Computed values

Compound  Symmetry  Functional  Vibrational entropy at 50 K [J/(mol K)]  Vibrational entropy at 100 K [J/(mol K)]  Vibrational entropy at 200 K [J/(mol K)]  Vibrational entropy at 298 K [J/(mol K)]  Vibrational entropy at 600 K [J/(mol K)]  Vibrational entropy at 1000 K [J/(mol K)]  experiment
K2S3  Cmc21  r2SCAN+rVV10  22.0  66.0  132.0  176.5  260.0  323.0  standard entropy 180 J/(mol K) (orthorhombic)
Gd3InO6  Cmc21  r²SCAN  20  67  160  235  392  515  -
BaGa4O7  P63/m  r²SCAN  14  58  152  234  414  559  -
MgZnSi2O6  C2/c  r²SCAN  7  31  93  150  285  402  -
Rb2FeF5  Pnma  r2SCAN+U  31.2  89.6  183.2  250.4  380.8  480.8  -
YBiCu2O2S2  P4mm  r²SCAN  32.8  90.4  184.8  252.0  383.2  483.2  -
Bi2CuF12  P-1  r2SCAN+rVV10  45  132  288  405  642  828  -
Zr3Pd4Bi2Sb2  I-42m  r²SCAN  50  153  311  414  602  740  -
NH4Ni(HCO2)Cl2  C2/c  r2SCAN+U+rVV10  18  60  140  200  329  444  -
CoTeO3  Pnma  r2SCAN+U  7.0  28.0  72.5  109.5  186.5  247.5  -
LiMn4O8  P212121  r2SCAN+U  6  29  101  179  367  523  -
TlAuCl4  C2/c  r2SCAN+rVV10  60.0  120.6  202.8  257.4  358.8  434.4  -